Computed values

Q: What does HSE06 hybrid DFT give for NaPaNp2O8 (C2)?
A: The calculated bandgap energy is 3.20 eV.

Task: estimate the r²SCAN+rVV10 result for the 193Ir nuclear gamma resonance (NGR) spectrum of WIrSe4 (Cm).
Answer: δ(Ir) relative to metallic Ir -0.61 mm/s

Q: What does r²SCAN with HSE06 band edges give for N on O's site in Ba2Si3O8 (P21) (site 2a at 0.5 0.36 0.71)?
A: The ZPL of the conduction-band-to-defect transition (initial charge state 0) is 4.12 eV, the relaxation energy for electron capture in charge state 0 is 1.36 eV, the mean phonon energy Eph for capture of an electron by the 0 charge state is 86 meV, the lower limit on the Huang–Rhys factor for electron capture by a center of charge 0 is 15.7 and the peak photon energy emitted if electron capture by the 0 charge state is radiative is 2.76 eV.

Task: estimate the PET-OMAD-S (machine-learned potential) result for the (101) facet of Cu2RuHf3 (P4/mmm) (t_film = 9.1 Å).
Answer: surface formation energy 2.04 J m-2

Q: What does DD-RSH-CAM give for a Ge antisite on the Te site (Ge(Te)) in SrGeTeO6 (P312)?
A: The charge-state transition level (1-/2-) referenced to the VBM is 4.06 eV and the charge-state transition level (1-/2-) under the CBM is 3.12 eV.

Q: What does r²SCAN+rVV10 give for Mn2Se3 (R-3m)?
A: The interband contribution to ε2 at 0.5 eV is 28, the interband contribution to ε2 at 0.75 eV is 38, the interband contribution to ε2 at 1 eV is 37, the interband contribution to ε2 at 1.25 eV is 21, the interband contribution to ε2 at 1.5 eV is 13 and the interband contribution to ε2 at 2 eV is 8.6.

Task: estimate the r2SCAN meta-GGA result for BaI2F8 (I-4).
Answer: 5p orbital population per Ba atom (occupied states) 6.0, barium 5p band centre (filled states only, valence band top at zero) -10.59 eV, 5p orbital population per I atom (occupied states) 3.0, iodine 5p band centre (filled states only, valence band top at zero) -3.08 eV, 2p orbital population per F atom (occupied states) 5.5 and fluorine 2p band centre (filled states only, valence band top at zero) -3.72 eV

Q: What does r2SCAN meta-GGA give for Nb5Zr3Si8 (Pm)?
A: The formation energy per atom is -0.73 eV per atom.